First-principles data

formula  space group  case  functional  remark  substitution energy [eV]
3R-MoS2  R3m  Y substituting for Mo, 1 in 12  rVV10  -  0.29
rhombohedral double perovskite Ba$_2$BiTaO$_6$  -  zinc-on-bismuth substitution, substituted fraction x = 1/4  PBEsol  doubtful  0.24
cubic ordered ZnS$_{0.25}$Se$_{0.75}$  No. 215  chlorine-on-sulfur substitution, substituted fraction x = 1/4  HSE06  doubtful: it includes the strain energy of another functional's geometry  1.88
monoclinic Ag4 Mg8 Y1  No. 12  cadmium-on-magnesium substitution (12-fold site), substituted fraction x = 1/16  r²SCAN  -  -0.15
orthorhombic Ga2 In1 P2 Sb1  No. 44  silicon-on-phosphorus substitution (next to 4 Ga), substituted fraction x = 1/10  PBEsol  -  0.87
rhombohedral As3 Ga4 In1 Sb2  No. 160  lead-on-gallium substitution (next to 3 As and 1 Sb), substituted fraction x = 1/12  r²SCAN  -  1.10
cadmium silicon phosphide chalcopyrite  -  nickel-on-silicon substitution, substituted fraction x = 1/8  PET-OMat-S (machine-learned potential)  -  1.62
tetragonal Ag1 Cu1 In2 Te4  No. 121  cadmium-on-silver substitution, substituted fraction x = 1/4  HSE06  doubtful: it includes the strain energy of another functional's geometry  0.27
monoclinic Hf1 S2 Se2 Zr1  No. 10  phosphorus-on-selenium substitution (next to 3 Zr), substituted fraction x = 1/8  PBEsol  doubtful: it includes the strain energy of another functional's geometry  1.90
orthorhombic vanadium pentoxide  No. 59  antimony-on-vanadium substitution, substituted fraction x = 1/8  optB88-vdW  doubtful: it includes the strain energy of another functional's geometry  4.76
wurtz-stannite copper cadmium tin sulfide  -  zinc-on-cadmium substitution, substituted fraction x = 1/4  r²SCAN+SOC  doubtful: it includes the strain energy of another functional's geometry  -0.25
kesterite CZTSe  No. 82  rhodium-on-copper substitution (site 2 of 2), substituted fraction x = 1/10  HSE06  doubtful: this method may have relaxed the cell to another structure than the given one  1.59